With r²SCAN+rVV10, we obtain for ordered Ge<sub>0.5</sub>Si<sub>0.5</sub>As in P6<sub>3</sub>/mmc a formation energy per atom of -0.1 eV per atom.
With r²SCAN, we obtain for MnRhAl2 in I4/mmm a formation energy per atom of -0.7 eV per atom.